Computed values

Crystal; Symmetry; Case; Theory; Remark; Result
tetragonal Bi₂Cu₂O₂TeS; P4mm; mobile electrons; r2SCAN + SOC; The undoped crystal's own electrons and holes change the coefficient by 10 μV/K or more up to 10¹⁹ per cm³ at 300 K, up to 10²⁰ at 600 K and up to 10²⁰ at 900 K, and the second set's often at heavier doping and lower temperature too. Those values, of which some even have their sign reversed, hang on the gap, and on giving electrons and holes the same relaxation time. r2SCAN usually makes a gap too narrow. HSE06 gives these bands a gap of 0.27 eV; "300 K Seebeck coefficient when doped to 1e+18 carriers per cubic centimeter 27 μV/K; 300 K Seebeck coefficient when doped to 1e+19 carriers per cubic centimeter -56 μV/K; 300 K Seebeck coefficient when doped to 1e+20 carriers per cubic centimeter -77 μV/K; 300 K Seebeck coefficient when doped to 1e+21 carriers per cubic centimeter -38 μV/K"
cerussite (PbCO₃); Pnma; -; DFT (r2SCAN); -; "C–O nearest-neighbor distance 1.29 Å; Pb–O nearest-neighbor distance 2.59 Å"